Pd2VCd (space group P4/mmm)
functional: HISS
unit cell volume (Z = 1): 60.94 Å³

O3-TiNaO2
functional: r²SCAN+U
unit cell volume (hexagonal axes, Z = 3): 132.5 Å³
volume per atom: 11.04 Å³

Pd3Ti (space group I4/mmm)
functional: EAM (force field)
unit cell volume: 125.8 Å³
number of formula units Z: 2

CuRu4Nb3 (space group I4/mmm)
functional: DFT-r2SCAN
unit cell volume: 240.5 Å³
number of formula units Z: 2

Fe3V2SbO12 (space group Cc)
functional: r²SCAN+U
unit cell volume: 761.0 Å³
number of atoms in the cell: 72
volume per atom: 10.57 Å³

PtCo2Fe3 (space group P2/m)
functional: DFT-PBE
unit cell volume: 149.2 Å³
number of formula units Z: 2

cubic PbCsCl3 (space group Pm-3m)
functional: DFT-PBE
unit cell volume (Z = 1): 188.7 Å³

ZnCuPtTi (space group I-4m2)
functional: MACE-MPA-0 (machine-learned potential)
unit cell volume (8 atoms): 116.3 Å³
volume per atom: 14.53 Å³

RaSb2O6 (space group C2/m)
functional: DFT-PBEsol
remark: doubtful: the cell isn't fully relaxed
unit cell volume (Z = 2): 294.3 Å³

IrY (space group P63/mmc)
functional: DFT-PBEsol
unit cell volume (4 atoms): 89.12 Å³

MnPbC2O6 (space group R-3m)
functional: DFT-r2SCAN
unit cell volume (hexagonal axes): 367.2 Å³
number of atoms in the cell: 30

Ga2Al3As5 (space group I-4m2)
functional: DFT (LDA)
unit cell volume (20 atoms): 445.6 Å³